DFT results

| formula | space group | method | remark | result |
|---|---|---|---|---|
| AgBr4CsCuLi | #5 | DFT-r2SCAN | doubtful: two programs disagree under PBEsol | conventional cell volume 519.3 Å³; number of atoms in the cell 16 |
| nickel carbodiimide | #194 | DFT-r2SCAN | not the ground state; doubtful | unit cell volume (8 atoms) 73.80 Å³ |
| tetragonal SrC2 | I4/mmm | HSEsol | - | volume of the unit cell (Z = 2) 110.9 Å³ |
| F11La7O5 | #5 | SevenNet-l3i5 (machine-learned potential) | - | cell volume V (Z = 2) 722.7 Å³ |
| AuMnZn | #107 | DFT-r2SCAN | - | unit cell volume 94.26 Å³; number of formula units Z 2 |
| Ga3S4Sb | #139 | DFT-PBE | - | volume of the conventional unit cell 325.1 Å³; number of atoms in the cell 16; volume per atom 20.32 Å³ |
| CCr4NZn2 | #164 | DFT-PBEsol | - | conventional cell volume (8 atoms) 85.01 Å³ |
| AgCuIn2 | #99 | rev-vdW-DF2 | - | unit cell volume 79.83 Å³; number of formula units Z 1; volume per atom 19.96 Å³ |
| Co2NiPd6 | #69 | DFT-PBEsol | - | unit cell volume (36 atoms) 478.8 Å³; volume per atom 13.30 Å³ |
| CsCl-type ruthenium monosilicide | #221 | DFT (LDA) | - | unit cell volume (Z = 1) 24.36 Å³ |
| Na6BeO4 | P63mc | DFT-r2SCAN | - | volume of the unit cell (22 atoms) 255.0 Å³; volume per atom 11.59 Å³ |
| Ag2CuAl5 | Cmmm | DFT-r2SCAN | - | volume of the unit cell (16 atoms) 249.7 Å³ |